[r²SCAN] TaGe in P2_13, no. 198, Si interstitial: binding energy of one added Si atom = -2.48 eV, volume that one added Si atom takes up = 13.3 Å³, change of the cell's net moment with one Si atom added = 0.00 μB